{"compound": "La6As2P3Se", "space_group": "C2/m, monoclinic", "method": "r²SCAN", "plasma frequency [eV]": 2.8, "vF,rms [×10⁶ m/s]": 0.64, "sum of the spin-up and spin-down DOS at the Fermi energy [per eV per atom]": 0.21, "total e–ph coupling constant": 0.17, "transport EPC parameter": 0.20, "phonon energy at which the cumulative transport electron-phonon coupling reaches half its total [meV]": 18}
{"compound": "RbAuCl2", "space_group": "R-3m", "method": "r²SCAN+rVV10", "mh (∥ ab) [m₀]": 11, "mh* along c [m₀]": 1.8}
{"compound": "HgBiSb (mercury bismuth antimonide)", "space_group": "P3m1, trigonal", "method": "r²SCAN", "shear modulus [GPa]": 12, "E-modulus [GPa]": 29}
{"compound": "V2Pd8Si (vanadium palladium silicide)", "space_group": "Immm, orthorhombic", "method": "r²SCAN", "free-carrier plasma frequency [eV]": 2.63, "RMS Fermi velocity [×10⁵ m/s]": 2.43, "ρ0 × λ [×10⁻¹⁶ Ω m²]": 19.7, "lowest Drude plasma frequency [eV]": 1.58, "max. plasma freq. [eV]": 3.63, "electrical resistivity times electron mean free path (ρ·λ) for transport along the best axis [×10⁻¹⁶ Ω m²]": 12.9}
{"compound": "CaLaPd2P2 (calcium lanthanum palladium phosphide)", "space_group": "P-3m1, trigonal", "method": "r²SCAN", "nearest-neighbour Pd–P distance [Å]": 2.41, "nearest-neighbour Ca–Pd distance [Å]": 3.10, "nearest-neighbour La–P distance [Å]": 3.15}
{"compound": "intermetallic V4CrMo3", "space_group": "Fmmm, orthorhombic", "method": "SevenNet-0 (machine-learned potential)", "remark": "doubtful: it relaxed to a cell whose proportions differ from the given one's by over 8%", "frequency of the lowest Γ-point optical mode (negative values denote imaginary frequencies) [1/cm]": 56.82}
{"compound": "Sr3Pb2Ti6SnO18", "space_group": "P3m1, trigonal", "method": "r²SCAN", "theoretical density [g/cc]": 6.18, "energy of cohesion [eV atom⁻¹]": 6.09}
{"compound": "Fr3IrH6 (francium iridium hydride)", "space_group": "Fm-3m, cubic", "method": "HSE06", "calculated smallest direct band-gap energy Eg,dir [eV]": 4.03, "calculated SOC-corrected band gap [eV]": 3.66, "calculated minimum vertical band gap in the presence of SOC [eV]": 3.66}